Computed values

1. cubic CdAl2 [Fm-3m]: vdW-DF unit cell volume (12 atoms) 281.1 Å³, volume per atom 23.43 Å³
2. monoclinic CdMnS2 [Cm]: PET-OMat-S+D3(BJ) (machine-learned potential) unit cell volume 553.8 Å³, number of atoms in the cell 24, volume per atom 23.08 Å³
3. orthorhombic BaRu2C2 [Fddd]: r2SCAN cell volume V (Z = 8) 592.0 Å³
4. orthorhombic In3NbO4 [Imm2]: r2SCAN unit cell volume 302.0 Å³, number of formula units Z 2
5. orthorhombic SrMg2Pd [Cmcm]: PBEsol volume of the conventional unit cell 392.8 Å³, number of atoms in the cell 16, volume per atom 24.55 Å³
6. hexagonal LaPbGe [P-6m2]: PBEsol cell volume V (Z = 1) 86.09 Å³, volume per atom 28.70 Å³
7. zinc-blende ZnS [F-43m]: Stillinger-Weber (force field) unit cell volume 158.0 Å³, number of atoms in the cell 8, volume per atom 19.75 Å³
8. tetragonal SrAu2Si2 [I4/mmm]: LAK unit cell volume (10 atoms) 204.6 Å³